Calculated properties

ferroelectric orthorhombic HfO2, hydrogen-vacancy pair (H(i)–Va(Hf)) | HSE06 (remark: v_Hf–H_i(-5) may not be converged) | metastable transition level ε(4-/5-) measured from the VBM 4.12 eV | metastable transition level ε(4-/5-) measured down from the CBM 1.97 eV
(100)-oriented Ca2 S4 Sn1 surface in Pbam, no. 55, 17.6 Å slab | HSE06 | calculated smallest valence-to-conduction band gap at the same k-point 1.702 eV
Fe6 Ir1 Pt5 in Immm, no. 71 | r2SCAN | average Bader charge of Fe 0.82 e | average Bader charge of Ir -0.76 e | average Bader charge of Pt -0.83 e
Ga1 Mg2 Zn1 in P4/mmm, no. 123 | r2SCAN | DOS(EF) 0.33 per eV per atom
Ca2 F1 Sr1 in Fd-3m, no. 227 | r2SCAN+rVV10 | elastic constant C11 43.5 GPa | elastic constant C12 17.1 GPa | elastic constant C44 16.3 GPa
(010)-oriented Cs2 Pd1 S2 surface in Immm, no. 71, 11.0 Å slab | HSE06 | surface ionisation energy 4.3 eV
NbV2W2 in R-3m | r2SCAN | magnitude of the V quadrupole coupling constant 1.04 MHz | highest pure quadrupole resonance frequency of vanadium 0.222 MHz | principal EFG component Vzz at the W site -7.21 ×10²¹ V/m² | tungsten electric field gradient (EFG) asymmetry parameter 0.00
Zr2IrPdCu2Al2 in P-4m2 | r2SCAN | Cu–Al nearest-neighbor distance 2.72 angstrom | Ir–Al nearest-neighbor distance 2.72 angstrom | Zr–Cu nearest-neighbor distance 2.72 angstrom | Zr–Ir nearest-neighbor distance 2.72 angstrom | Zr–Pd nearest-neighbor distance 2.74 angstrom
Al10 La1 Ni2 in Cmcm, no. 63 | r2SCAN | 450 nm reflectance 63 % | 550 nm reflectance 66 % | 633 nm reflectance 67 % | 650 nm reflectance 67 %
Ba1 O6 Ta2 in P-31m, no. 162, molybdenum dopant on a tantalum site | r2SCAN with HSE06 band edges (remark: further charges may be stable) | transition level ε(1+/0) measured from the VBM 3.12 eV | transition level ε(1+/0) measured down from the CBM 2.81 eV | transition level ε(0/1-) measured from the VBM 4.31 eV | transition level ε(0/1-) measured down from the CBM 1.62 eV | transition level ε(1-/2-) measured from the VBM 4.77 eV | transition level ε(1-/2-) measured down from the CBM 1.16 eV
Heusler Ir2MnGa | r2SCAN | Ir–Ga nearest-neighbor distance 2.62 angstrom | Ir–Mn nearest-neighbor distance 2.62 angstrom
spinel CuNi2S4 | HSE06 | calculated VBM–CBM gap 0.0 eV
Ge1 Ti1 in Pnma, no. 62 | PBEsol | lowest optical phonon frequency at Γ (imaginary shown as negative) 109.1 cm⁻¹
Mg2 O7 Te2 in Cm, no. 8 | r2SCAN | Te–O nearest-neighbor distance 1.83 angstrom | Mg–O nearest-neighbor distance 1.98 angstrom
As1 Cd2 Cl2 in P21/c, no. 14, vacant arsenic site | r2SCAN+rVV10 with HSE06 band edges | transition level ε(1-/3-) measured from the VBM 1.86 eV | transition level ε(1-/3-) measured down from the CBM 0.05 eV
ordered Cd0.25Hg0.75Te in P-4m2, no. 115, indium dopant on a mercury site (site 2 of 2), 1 out of 12 | PBEsol | energy of substitution 0.1 eV
Cd3 Se1 Te2 in Cc, no. 9, lutetium dopant on a cadmium site | a hydrogen-like model (on r2SCAN+rVV10's band mass) (remark: a hydrogen-like estimate) | HSE06 donor ionization energy 0.01 eV | min(ET − EV, EC − ET) for the deepest defect level in HSE06 0.01 eV
Cr4 Pu1 Se8 in R-3m, no. 166 | r2SCAN | Cr spin moment magnitude (with SOC) 2.91 μB | Pu spin moment magnitude (with SOC) 4.37 μB | Se spin moment magnitude (with SOC) 0.15 μB | total spin magnetic moment with spin-orbit coupling 15.90 μB per formula unit
Au8 In1 Mg2 in Immm, no. 71 | r2SCAN | volume 18 Å^3/atom
B2 RhAl, isolated Sn impurity | r2SCAN (remark: it replaces Al) | dissolution energy at saturation 1.10 eV | solute relaxation volume 8.0 Å³ per solute atom
Al1 Li3 N2 in Ia-3, no. 206, self-trapped hole (STH) | r2SCAN | polaron binding energy 0.14 eV | level position above the VBM 0.96 eV | distortion energy E_dist 0.82 eV
Cl6 Fr2 Na1 Tl3 in Amm2, no. 38 | HSE06 | calculated smallest valence-to-conduction band gap at the same k-point 3.959 eV
Au1 Sc1 Zn1 in P-6m2, no. 187 | r2SCAN | Im ε_inter at ħω = 0.5 eV 85 | Im ε_inter at ħω = 0.75 eV 67 | Im ε_inter at ħω = 1 eV 30 | Im ε_inter at ħω = 1.25 eV 17 | Im ε_inter at ħω = 1.5 eV 14 | Im ε_inter at ħω = 2 eV 13
Ga1 Ge1 Pt4 Sc2 in Amm2, no. 38 | r2SCAN, for the best-conducting or the mean polarisation (remark: above a zero of ε1 at 1.15 eV that is too damped to count) | ħω_p of the lowest plasmon (most conductive polarisation or polarisation average) 13.79 eV
Ti3O3N2 in Cmcm, interstitial H | r2SCAN with HSE06 band edges | transition level ε(1+/0) measured from the VBM 2.72 eV | transition level ε(1+/0) measured down from the CBM 0.01 eV
Al1 Mn1 Nb1 Ru1 in F-43m, no. 216 | r2SCAN | plasma energy 3.03 eV | rms electron group velocity at EF 3.34 ×10⁵ m/s | product of resistivity and mean free path 18.6 ×10⁻¹⁶ Ω m²
Ni1 S4 Sc2 in C2/m, no. 12 | optB86b-vdW (remark: not the ground state; doubtful: it includes the strain energy of another functional's geometry) | E_form -1.5 eV per atom
F6 K2 Na1 Ti1 in Immm, no. 71 | r2SCAN+U | average Bader charge of K 0.90 e | average Bader charge of Na 0.90 e | average Bader charge of Ti 2.18 e | average Bader charge of F -0.82 e
Au3 La2 Pd1 Si4 in P-4m2, no. 115 | r2SCAN | magnitude of the Pd quadrupole coupling constant 56.0 MHz | highest pure quadrupole resonance frequency of palladium 16.8 MHz
Al1 Nb1 O6 Pb2 in Fm-3m, no. 225, under uniaxial strain of +1.2% in the [110] direction | HSE06+BSE | refractive index at 589 nm including excitonic effects 2.630
FeNb4Te4 in Pbam | r2SCAN+rVV10 | compression modulus 29 GPa
Mg2TlSbN4 in Pmn21 | HSE06 | calculated VBM–CBM gap 1.8 eV